Computed values

strained cells' levels (r2SCAN, without spin-orbit coupling) gives Ag3Au3Nb2Te8 in R3m (temperature: 300, bands: hse06, carriers: holes, doping: 19) a hole deformation potential Ξ_h of 1.3 eV.
r2SCAN predicts that Al4Ir3Rh in I4/mmm has a g(E_F) of 0.27 per eV per atom.